Calculated properties

* Al₆FeY₂ (No. 225): PBEsol+DMFT (remark: doubtful: differences from other cells or methods may come from unequal k-meshes, smearings or other settings) mass enhancement of the quasiparticles 1.449